DFT results

HSE06 with spin-orbit coupling where it matters, averaged at 300 K, over all directions run on PtSnSe (P2_13, #198), carriers: holes finished: mean hole mass in HSE06 = 0.30 mₑ
HSE06 with spin-orbit coupling where it matters, averaged at 300 K, over all directions run on Cd2ZnO3 (Imm2, #44) finished: mean hole mass in HSE06 = 1.66 mₑ